LiBi(CO3)2 in #11 / r²SCAN / unit cell volume (Z = 2) 225.0 Å³
Sc3CuPd in #10 / vdW-DF3-opt2 / cell volume V 197.8 Å³ / number of formula units Z 2
CoPd3Fe2 in #38 / PBE / unit-cell volume (Z = 2) 165.0 Å³
SnMoTe4 in #156 / r2SCAN+rVV10 / unit cell volume (Z = 1) 176.1 Å³ / volume per atom 29.34 Å³
Na4Ba3Pd3 in #65 / r2SCAN+rVV10 / unit cell volume 1412 Å³ / number of formula units Z 4
NaBeCrF5 in C2/c / r2SCAN+U / unit cell volume (Z = 4) 385.3 Å³
In4P3N in P-43m / LDA / volume of the unit cell 177.4 Å³ / number of formula units Z 1 / volume per atom 22.17 Å³
wurtzite InP in P63mc / r²SCAN / conventional cell volume 103.0 Å³ / number of atoms in the cell 4 / volume per atom 25.76 Å³